DFT results

formula; space group; system; theory; remark; result
rhombohedral perovskite lanthanum aluminate; -; nitrogen–strontium defect pair (N_{O}–Sr_{La}); PBE0; -; "pairing energy for N_{O}^4+ + Sr_{La}^- → (N_{O}-Sr_{La})^3+ (isolated defects minus complex) 0.69 eV; pairing energy for N_{O}^3+ + Sr_{La}^- → (N_{O}-Sr_{La})^2+ (isolated defects minus complex) 0.51 eV; pairing energy for N_{O}^0 + Sr_{La}^- → (N_{O}-Sr_{La})^- (isolated defects minus complex) 0.01 eV; pairing energy for N_{O}^- + Sr_{La}^- → (N_{O}-Sr_{La})^2- (isolated defects minus complex) -0.22 eV"
cubic indium phosphide; F-43m, No. 216; phosphorus–tin defect pair (P_{In}–Sn_{In}); r²SCAN; -; "pairing energy for P_{In}^2+ + Sn_{In}^+ → (P_{In}-Sn_{In})^3+ (isolated defects minus complex) -0.56 eV; pairing energy for P_{In}^+ + Sn_{In}^+ → (P_{In}-Sn_{In})^2+ (isolated defects minus complex) -0.13 eV; pairing energy for P_{In}^0 + Sn_{In}^+ → (P_{In}-Sn_{In})^+ (isolated defects minus complex) 0.27 eV"
anatase titanium dioxide; -; fluorine–magnesium defect pair (F_{O}–Mg_{Ti}); HSE06; "the host may rearrange around F_O–Mg_Ti(+1); the host may rearrange around Mg_Ti(+2)"; pairing energy for Fermi level at the host's own trapped hole's level (isolated defects minus complex) 0.06 eV
monoclinic gallium oxide; -; indium–vacancy defect pair (In_{Ga}–V_{O}); r²SCAN; -; "pairing energy for In_{Ga}^0 + V_{O}^2+ → (In_{Ga}-V_{O})^2+ (isolated defects minus complex) -0.03 eV; pairing energy for In_{Ga}^0 + V_{O}^0 → (In_{Ga}-V_{O})^0 (isolated defects minus complex) 0.26 eV"
HfSiO4; I41/amd; vacancy of Hf next to interstitial H; HSE06; "the host may rearrange around v_Hf–H_i(+2); the host may rearrange around v_Hf(+1)"; pairing energy for V_{Hf}^+ + H_{i}^+ → (V_{Hf}-H_{i})^2+ (isolated defects minus complex) 1.54 eV
sphalerite (zinc sulfide); -; sodium–vacancy defect pair (Na_{Zn}–V_{Zn}); HSE06; "the host may rearrange around Na_Zn–v_Zn(0); Na_Zn–v_Zn can rearrange into a lower defect; the host may rearrange around v_Zn(+1)"; pairing energy for Na_{Zn}^- + V_{Zn}^+ → (Na_{Zn}-V_{Zn})^0 (isolated defects minus complex) 1.20 eV
alpha-alumina; R-3c, No. 167; carbon–vacancy defect pair (C_{Al}–V_{O}); HSE06; "C_Al–v_O(-2) can rearrange into a lower defect; C_Al–v_O can rearrange into a lower defect; the host may rearrange around C_Al(-2)"; pairing energy for C_{Al}^2- + V_{O}^0 → (C_{Al}-V_{O})^2- (isolated defects minus complex) 2.14 eV
hexagonal lanthanum oxide; -; aluminum–strontium defect pair (Al_{La}–Sr_{La}); PBE0; the host may rearrange around Al_La–Sr_La(+1); pairing energy for Al_{La}^+ + Sr_{La}^0 → (Al_{La}-Sr_{La})^+ (isolated defects minus complex) 0.47 eV
monoclinic HfO2; P21/c; Nb on Hf's site next to interstitial N; HSE06; "Nb_Hf–N_i can rearrange into a lower defect; N_i(-3) can rearrange into a lower defect; the host may rearrange around N_i(-3); N_i can rearrange into a lower defect"; pairing energy for EF at the CBM (isolated defects minus complex) -0.17 eV
baddeleyite (zirconia); -; calcium–hydrogen defect pair (Ca_{Zr}–H_{i}); HSE06; -; "pairing energy for EF at midgap (isolated defects minus complex) 0.74 eV; pairing energy for EF at the CBM (isolated defects minus complex) -0.19 eV"
α-quartz germanium dioxide; -; hafnium–yttrium defect pair (Hf_{Ge}–Y_{Ge}); HSE06; "the host may rearrange around Hf_Ge–Y_Ge(+2); Y_Ge can rearrange into a lower defect; the host may rearrange around Y_Ge(+2); a lower state of Y_Ge(+2) may be missing"; pairing energy for Fermi level at the host's own trapped hole's level (isolated defects minus complex) 0.28 eV
sinoite (disilicon dinitride oxide); -; carbon–vacancy defect pair (C_{N}–V_{N}); r²SCAN; "C_N–v_N can rearrange into a lower defect; v_N can rearrange into a lower defect"; "pairing energy for C_{N}^+ + V_{N}^+ → (C_{N}-V_{N})^2+ (isolated defects minus complex) 0.21 eV; pairing energy for C_{N}^- + V_{N}^- → (C_{N}-V_{N})^2- (isolated defects minus complex) -0.43 eV"